* intermetallic IrPdZnSn (space group I-4m2, tetragonal): r2SCAN meta-GGA width of hyperbolic range 0.00 eV, mean interband ε2 from 800 to 2500 nm 21
* Y6Rh2Ga (space group Immm): r2SCAN meta-GGA width of hyperbolic range 0.00 eV, mean interband ε2 from 800 to 2500 nm 36
* Sc2CuAu2ZnAl2 (space group P-4m2): r2SCAN meta-GGA width of hyperbolic range 0.00 eV, mean interband ε2 from 800 to 2500 nm 25
* LaMgNiIn3 (space group Pmma): r2SCAN meta-GGA width of hyperbolic range 0.00 eV, mean interband ε2 from 800 to 2500 nm 38
* LaPd5Si2 (space group Immm): r2SCAN meta-GGA width of hyperbolic range 0.00 eV, mean interband ε2 from 800 to 2500 nm 40
* SrSc4In5 (space group P4/mmm): r2SCAN meta-GGA width of hyperbolic range 0.02 eV, mean interband ε2 from 800 to 2500 nm 36
* intermetallic Sr2Cu5Zn4 (space group Fmmm, orthorhombic): r2SCAN meta-GGA width of hyperbolic range 0.00 eV, mean interband ε2 from 800 to 2500 nm 48
* intermetallic Ba3Ag4Al7 (space group C2/m, monoclinic): r2SCAN meta-GGA width of hyperbolic range 0.00 eV, mean interband ε2 from 800 to 2500 nm 37
* intermetallic Sr2RhCu (space group R3m, rhombohedral): r2SCAN+rVV10 width of hyperbolic range 0.00 eV, mean interband ε2 from 800 to 2500 nm 27
* strontium nickel palladium arsenide (SrNiPdAs2) (space group I-4m2, tetragonal): r2SCAN meta-GGA width of hyperbolic range 0.00 eV, mean interband ε2 from 800 to 2500 nm 16
* Gd3Zn11 (space group Immm): r2SCAN meta-GGA width of hyperbolic range 0.00 eV, mean interband ε2 from 800 to 2500 nm 45
* LaNiZn2Al (space group Imm2): r2SCAN meta-GGA width of hyperbolic range 0.00 eV, mean interband ε2 from 800 to 2500 nm 42
* Mg6Ni5 (space group Immm): r2SCAN meta-GGA width of hyperbolic range 0.00 eV, mean interband ε2 from 800 to 2500 nm 42
* intermetallic Mg4Cu3 (space group I4/mmm, tetragonal): r2SCAN meta-GGA width of hyperbolic range 0.00 eV, mean interband ε2 from 800 to 2500 nm 25
* intermetallic Rh3Al (space group I4/mmm, tetragonal): r2SCAN meta-GGA width of hyperbolic range 0.00 eV, mean interband ε2 from 800 to 2500 nm 61
* scandium palladium selenide (Sc7Pd2Se2) (space group Imm2, orthorhombic): r2SCAN meta-GGA width of hyperbolic range 0.00 eV, mean interband ε2 from 800 to 2500 nm 29
* Hf2NiRh5 (space group Pbam): r2SCAN meta-GGA width of hyperbolic range 0.00 eV, mean interband ε2 from 800 to 2500 nm 44
* intermetallic Li8HgGa2 (space group R-3m, rhombohedral): r2SCAN meta-GGA width of hyperbolic range 0.00 eV, mean interband ε2 from 800 to 2500 nm 30
* lanthanum yttrium selenide (La3YSe4) (space group Cmmm, orthorhombic): r2SCAN+rVV10 width of hyperbolic range 0.00 eV, mean interband ε2 from 800 to 2500 nm 4.0
* intermetallic Mg4NiZn3 (space group P4/mmm, tetragonal): r2SCAN meta-GGA width of hyperbolic range 0.00 eV, mean interband ε2 from 800 to 2500 nm 69
* ordered Sr0.25Ca0.75Al2 (space group R3m, rhombohedral): r2SCAN meta-GGA width of hyperbolic range 0.00 eV, mean interband ε2 from 800 to 2500 nm 29